KPb7Mo8O32 (P-4) by HSE06 => calculated band gap 0.00 eV
cubic MgAu(111) contact on paraelectric barium aluminate (0001) by r2SCAN+rVV10 with HSE06 band edges (remark: this method failed a lab check: a barrier's change between two metals on one substrate) => electron barrier 0.454 eV, hole barrier 5.18 eV
monoclinic Ag2CdGeTe3Se (Cm) by r2SCAN+rVV10 => elastic constant (C11) 66.0 GPa, elastic constant (C12) 28.5 GPa, elastic constant (C13) 38.2 GPa, elastic constant (C22) 70.1 GPa, elastic constant (C23) 39.7 GPa, elastic constant (C33) 53.9 GPa
orthorhombic Sr2CuSn6 (Amm2) by r²SCAN => nearest neighbours (Cu–Sn) 2.57 Å, nearest neighbours (Sn–Sn) 2.85 Å, nearest neighbours (Sr–Sn) 3.41 Å
K2MnVF6 (Fm-3m) by r2SCAN+U => Curie temperature 9.3 K, mean field temperature 14 K, Curie Weiss temperature -15 K, magnon bandwidth 2.3 meV, spin wave stiffness 15 meV Å², exchange stiffness 0.08 pJ/m
Ba3Rh2Sn4 (C2/m) by r²SCAN => elastic constant (C44) 21.6 GPa, elastic constant (C55) 12.8 GPa, elastic constant (C66) 26.9 GPa, elastic constant (C15) 8.3 GPa, elastic constant (C25) 2.4 GPa, elastic constant (C35) 2.5 GPa
rhombohedral TiRuNiSi3 (R3m) by HSE06 => density of states within about 0.2 eV of the Fermi level 0.334 states/eV per atom
monoclinic SmDy3S6 (P2_1/m) by r²SCAN (remark: 4f levels left out) => calculated least direct gap 1.36 eV
rhombohedral Bi2SeS2 (R3m), wavelength: 940, thickness: 800, diameter: 10, bias: 2.8, gap: HSE06, bands: hse06 by HSE06, with r2SCAN's spin-orbit correction => calculated band gap in the photodiode 0.45 eV
monoclinic GaAl2Sb3 (Cc) by r2SCAN and r2SCAN+rVV10 (remark: signs depend on the cell's orientation) => ions' part of the Pockels coefficient (r33) 0.75 pm/V, ions' part of the Pockels coefficient (r21) 0.53 pm/V, ions' part of the Pockels coefficient (r62) 0.53 pm/V, ions' part of the Pockels coefficient (r11) -0.54 pm/V, ions' part of the Pockels coefficient (r51) -0.38 pm/V, ions' part of the Pockels coefficient (r42) -0.38 pm/V
orthorhombic La3SnS2 (Immm) by r2SCAN+rVV10 => nearest neighbours (La–S) 2.99 Å, nearest neighbours (La–Sn) 3.07 Å
orthorhombic Ba4SrMo3O12 (Immm) by r2SCAN+U => calculated band gap 0.71 eV
rhombohedral FeAlF6 (R-3) by r2SCAN+U => mean spins with what they induce (Fe) 5 μB
orthorhombic OsGa2 (Fddd) by r²SCAN => electron mass (along c) 1.1 m_e, electron mass (along b) 1.4 m_e, electron mass (along a) 1.5 m_e
Cu2SnSe2S (Cc), temperature: 300 by r²SCAN => share of the heat-carrying phonons' scattering that is by four-phonon collisions at 300 K by the Boltzmann equation in r2SCAN 12.1 %, free path beyond which half of the heat is carried at 300 K by the Boltzmann equation in r2SCAN 139.2 nm
monoclinic RbSr2SbCl8 (P2/m) by r2SCAN+rVV10 => energy above hull 102 meV/atom, cohesive energy 3.63 eV/atom, density 2.91 g/cm³, formation energy with spin-orbit coupling -2.129 eV/atom
hexagonal Rb2Mo3As3 (P-6m2) by r2SCAN+rVV10 => reflectance (450 nm) 43 %, reflectance (550 nm) 45 %, reflectance (633 nm) 40 %, reflectance (650 nm) 38 %
film of cubic germanium telluride (100) on tetragonal praseodymium oxybromide (001) by r2SCAN+rVV10 => work of separation 0.38 J/m², shortest distance across 3.21 Å, interface dipole 0.04 eV
monoclinic Ca2MnNi2 (C2/m) by r²SCAN => electrons per atom (filled shells, Mn 3d) 5.6, band centre from the Fermi level (filled shells, Mn 3d) -3.23 eV, electrons per atom (filled shells, Ni 3d) 9.0, band centre from the Fermi level (filled shells, Ni 3d) -1.68 eV
P-62m TaN(11-20) on I-4 InPS4(100) by r2SCAN+rVV10 => shortest distance across 2.23 Å
orthorhombic Zr3WSi2 (Fmm2) by HSE06 => bulk modulus 166 GPa
orthorhombic KBiHf2O6 (Amm2) by PBEsol => mean electron mass 1.07 m_e
tetragonal La2Au4Ga3Sb (P-4m2), neutral Ga vacancy (V_Ga) (5-fold site), simulation box of 30 atoms by HSE06 => density of states within about 0.4 eV of the Fermi level 0.406 states/eV per atom
hexagonal UCoAl4 (P-62m), neutral Al vacancy (V_Al), 3f site (0.74, 0, 0), under Al-rich conditions by r²SCAN => defect formation energy 1.56 eV